Calculated properties

Co2Ni9Ga [P4/mmm]
functional: DFT-r2SCAN
Co local moment: 2.08 Bohr magnetons

rhombohedral TiTa3O6 [R-3]
functional: DFT-HSE06
calculated VBM–CBM gap: 1.27 eV

wurtzite AlN, Zn(Al) center, growth conditions giving the lowest defect formation energy
functional: r2SCAN with HSE06 band edges
remark: further charges may be stable
defect formation energy at the valence band maximum (q = 0): 2.64 eV
defect formation energy at the valence band maximum (q = -1): 3.93 eV

monoclinic RuPSe(010) surface [P2_1/c], outermost layer PSe, subsurface Ru, from the bulk band edges
functional: DFT-HSE06
valence band maximum below the vacuum level: 5.35 eV

rhombohedral K2LiSbBr6 [R-3]
functional: r2SCAN+rVV10
VBM-referenced center of mass of the occupied Br 4p partial DOS: -1.89 eV

IrSbS1−xTex (x = 0.75) [P2_13], random alloy
functional: DFT-r2SCAN
alloy formation energy relative to the end members: 37.9 meV per atom
interaction parameter of mixing Ω_mix: 0.607 eV per shared site
ρ: 10.75 g cm⁻³
deviation from Vegard's law, (V − V_Vegard)/V_Vegard: 0.6 %

rhombohedral Y2LuAlO6 [R-3], (10-10) in-plane biaxial strain of +2%
functional: DFT-HSE06
calculated lowest direct bandgap: 5.882 eV

monoclinic BiInS2(101) surface [P2_1/m]
functional: r2SCAN+rVV10
workfunction: 4.85 eV